{"formula": "monoclinic Ta3CaO8", "sg": "Cm, #8", "xc": "PBEsol", "volume of the unit cell (Z = 2) [Å³]": 341.8}